Calculated properties

GGA-PBEsol run on bcc gold finished: unit cell volume = 34.07 Å³, number of atoms in the cell = 2
r²SCAN run on orthorhombic BaPoO3 (Pna2_1, no. 33) finished: unit cell volume (20 atoms) = 352.0 Å³
r²SCAN run on orthorhombic Bi4ZnW3O16 (bismuth zinc tungsten oxide) (Ccc2, no. 37) finished: unit cell volume (96 atoms) = 1338 Å³
r2SCAN+U run on monoclinic TlCo3O6 (thallium cobalt oxide) (C2/m, no. 12) finished: cell volume = 221.2 Å³, number of formula units Z = 2